Computed values

r²SCAN predicts that ZnAlSn in P4/nmm has a bulk modulus B of 66 GPa.
r²SCAN gives Ba4GaSbO8 in Cmmm a bulk modulus B of 100 GPa.
r²SCAN gives HfTa₂SiC₄ in P3m1, #156 a bulk modulus B of 191 GPa.
r²SCAN predicts that CoNi₂PdN in P4/mmm, #123 has a bulk modulus B of 218 GPa.
PET-OMat, Reuss's bound at 300 K, on a structure that the potential relaxed and DFT didn't gives pyrite-type nickel disulphide in Pa3̄, #205 a bulk modulus B of 87 GPa. Measurements on it find a bulk modulus of 109 GPa (vaesite, linear P-V fit to 4 GPa, static compression).
r2SCAN+rVV10 gives C16H26B2N2O8 in P1 a bulk modulus B of 17 GPa.
r²SCAN predicts that Zr2CoPdCu2In2 in P-4m2 has a bulk modulus B of 135 GPa.
r²SCAN predicts that SrMgSn in Pnma has a bulk modulus B of 40 GPa.
r2SCAN+rVV10 predicts that Fr₄SnTe₄ in I4̄2m, #121 has a bulk modulus B of 14 GPa.
r2SCAN+U predicts that Ca2Ni5O12 in P-1 has a bulk modulus B of 120 GPa.
r2SCAN+rVV10 gives Al2(SO4)(OH)3Cl·6H2O in C2/c a bulk modulus B of 47 GPa.
r²SCAN gives BaYB₁₂ in P4/mmm, #123 a bulk modulus B of 166 GPa.
r²SCAN predicts that Y₃NiRh₂In₃ in P6̄2m, #189 has a bulk modulus B of 102 GPa.
SevenNet-l3i5 (machine-learned potential) gives ScMoB2 in Amm2 a bulk modulus B of 159 GPa.
r²SCAN gives LaPdAl₄ in Cmcm, #63 a bulk modulus B of 86 GPa.
r²SCAN predicts that YRh₃ in R3̄m, #166 has a bulk modulus B of 180 GPa.
r²SCAN predicts that NaEuP₂O₇ in P2₁/c, #14 has a bulk modulus B of 79 GPa.
r²SCAN predicts that Cu₂Cr₃GeS₈ in R3̄m, #166 has a bulk modulus B of 96 GPa.
r²SCAN gives Hf₄NbSn₃ in P3̄1m, #162 a bulk modulus B of 130 GPa.
r²SCAN gives CaMg10Ag2 in Fmmm a bulk modulus B of 43 GPa.
r2SCAN+rVV10 gives BaAs₃ in C2/m, #12 a bulk modulus B of 43 GPa.
r²SCAN gives Au2SbTe in R-3m a bulk modulus B of 90 GPa.
GGA-PBEsol predicts that Cd₂ZnSe₂Te in P3m1, #156 has a bulk modulus B of 52 GPa.
r2SCAN+rVV10 predicts that MgZn13P4Se8 in P-42m has a bulk modulus B of 71 GPa.